Computed values

[PBEsol] MnCrCaP2 (space group I-4m2, tetragonal): frequency of the lowest Γ-point optical mode (negative values denote imaginary frequencies) = 197.5 cm⁻¹
[GFN1-xTB (tight binding)] Ga5N4Sb (space group I-4m2, tetragonal): frequency of the lowest Γ-point optical mode (negative values denote imaginary frequencies) = 18.78 cm⁻¹